When AlF8Nb (P-1, No. 2) is calculated with optB86b-vdW, the magnetic moment is 0.00 μB per formula unit.
We ran r2SCAN meta-GGA on Co3MnSb3Ti2 (Imm2, No. 44) (remark: the magnetic order is undecided) and found that its magnetic moment is 3.00 μB per formula unit.
When silver chromium disulfide (AgCrS2) (R3m, No. 160) is calculated with r2SCAN meta-GGA (remark: other calculations of this phase find no net moment), the magnetic moment is 3.0 μB per formula unit.
When Ru3Si (Fm-3m, No. 225) is calculated with r2SCAN meta-GGA, the magnetic moment is 3.04 μB per formula unit.